Calculated properties

formula & space group & method & result \\
\hline
Rb$_2$LaMg$_3$F$_{12}$ & R$\bar{3}$m & r2SCAN & convex hull distance ΔE$_{hull}$ 82 meV atom⁻¹; cohesive energy of the solid 4.70 eV atom⁻¹; DOS at the Fermi level 0.65 per eV per atom; band value of the electronic specific heat coefficient 27.5 mJ/(mol K²); density ρ 3.83 g/cm3 \\
BaSrAgGe & F$\bar{4}$3m & r2SCAN & convex hull distance ΔE$_{hull}$ 120 meV atom⁻¹; cohesive energy of the solid 3.06 eV atom⁻¹; DOS at the Fermi level 0.70 per eV per atom; band value of the electronic specific heat coefficient 6.64 mJ/(mol K²); density ρ 5.43 g/cm3 \\
Ba$_4$CuAu & P2$_1$/c & r2SCAN & convex hull distance ΔE$_{hull}$ 52 meV atom⁻¹; cohesive energy of the solid 2.83 eV atom⁻¹; DOS at the Fermi level 0.89 per eV per atom; band value of the electronic specific heat coefficient 12.66 mJ/(mol K²); density ρ 4.61 g/cm3; SOC-corrected formation energy -0.251 eV atom⁻¹ \\
Ti$_8$GeSi$_7$ & P$\bar{1}$ & r2SCAN & vibrational entropy at 50 K 8 J/(mol K); vibrational entropy at 100 K 61 J/(mol K); vibrational entropy at 200 K 206 J/(mol K); vibrational entropy at 298 K 331 J/(mol K); vibrational entropy at 600 K 586 J/(mol K); vibrational entropy at 1000 K 784 J/(mol K) \\
Zr$_5$Al$_3$P & P6$_3$/mcm & r2SCAN & convex hull distance ΔE$_{hull}$ 59 meV atom⁻¹; cohesive energy of the solid 5.44 eV atom⁻¹; DOS at the Fermi level 0.68 per eV per atom; band value of the electronic specific heat coefficient 14.49 mJ/(mol K²); density ρ 5.26 g/cm3 \\
Sc$_2$MgRh$_4$Ga & P4/mmm & r2SCAN & convex hull distance ΔE$_{hull}$ 0.0 meV atom⁻¹; cohesive energy of the solid 5.24 eV atom⁻¹; DOS at the Fermi level 0.30 per eV per atom; band value of the electronic specific heat coefficient 5.68 mJ/(mol K²); density ρ 8.14 g/cm3 \\
LiYb$_3$Cd$_2$ & P$\bar{3}$m1 & r2SCAN & convex hull distance ΔE$_{hull}$ 6 meV atom⁻¹; cohesive energy of the solid 1.90 eV atom⁻¹; DOS at the Fermi level 1.09 per eV per atom; band value of the electronic specific heat coefficient 15.42 mJ/(mol K²); density ρ 7.83 g/cm3; SOC-corrected formation energy -0.277 eV atom⁻¹ \\
CaNiC$_2$ & Amm2 & PBEsol & lowest optical-branch frequency at the BZ center (negative for an imaginary mode) 212.7 cm-1; linear CTE α$_{avg}$ (300 K) 9.905 ppm/K; thermodynamic Grüneisen parameter γ$_{th}$ at 300 K 1.287; heat capacity at constant pressure (300 K) 75.68 J/(mol K); S at 298.15 K 73.24 J/(mol K) \\
YZnSn & P6$_3$/mmc & r2SCAN & heat capacity at constant volume (50 K) 28.5 J/(mol K); heat capacity at constant volume (100 K) 54.9 J/(mol K); heat capacity at constant volume (200 K) 68.7 J/(mol K); heat capacity at constant volume (298 K) 72.0 J/(mol K); heat capacity at constant volume (600 K) 74.1 J/(mol K); heat capacity at constant volume (1000 K) 74.7 J/(mol K) \\
BaMgCu$_2$ & P6$_3$/mmc & r2SCAN & convex hull distance ΔE$_{hull}$ 61 meV atom⁻¹; cohesive energy of the solid 2.92 eV atom⁻¹; DOS at the Fermi level 0.57 per eV per atom; band value of the electronic specific heat coefficient 5.36 mJ/(mol K²); density ρ 4.81 g/cm3 \\
YCoC$_2$ & Amm2 & PBEsol & lowest optical-branch frequency at the BZ center (negative for an imaginary mode) 194.5 cm-1; linear CTE α$_{avg}$ (300 K) 6.889 ppm/K; thermodynamic Grüneisen parameter γ$_{th}$ at 300 K 1.344; heat capacity at constant pressure (300 K) 74.92 J/(mol K); S at 298.15 K 74.72 J/(mol K) \\
Co$_3$Zn$_4$ & R$\bar{3}$m & PBEsol+DMFT & γ 144.62 mJ/(mol K²) \\
CsLi$_2$BS$_3$ & Pnma & r2SCAN & heat capacity at constant volume (50 K) 48.3 J/(mol K); heat capacity at constant volume (100 K) 79.8 J/(mol K); heat capacity at constant volume (200 K) 122.5 J/(mol K); heat capacity at constant volume (298 K) 142.8 J/(mol K); heat capacity at constant volume (600 K) 164.5 J/(mol K); heat capacity at constant volume (1000 K) 170.8 J/(mol K) \\
Ta$_3$Fe & Pm$\bar{3}$n & r2SCAN & convex hull distance ΔE$_{hull}$ 65 meV atom⁻¹; cohesive energy of the solid 7.12 eV atom⁻¹; DOS at the Fermi level 0.67 per eV per atom; band value of the electronic specific heat coefficient 6.32 mJ/(mol K²); density ρ 15.1 g/cm3; SOC-corrected formation energy 0.014 eV atom⁻¹ \\
SrAu2GaSn & I-4m2 & r2SCAN & convex hull distance ΔE$_{hull}$ 53 meV atom⁻¹; cohesive energy of the solid 3.51 eV atom⁻¹; DOS at the Fermi level 0.40 per eV per atom; band value of the electronic specific heat coefficient 4.75 mJ/(mol K²); density ρ 9.46 g/cm3; SOC-corrected formation energy -0.575 eV atom⁻¹ \\
Er2PtAu & Pmc21 & r²SCAN, harmonic & entropy of lattice vibrations at 298 K at the r2SCAN level 187.2 J/(mol K); highest Γ-point phonon frequency without LO-TO splitting (r2SCAN) 136 cm-1; largest imaginary phonon frequency (r2SCAN, given as negative, 0 if none) 0 cm-1; min. optical phonon freq. at Γ (DFT-r2SCAN, neg. if imag.) 61 cm-1; phonon DOS centroid (r2SCAN) 92 cm-1; zero-point energy (r2SCAN) 17.1 meV atom⁻¹ \\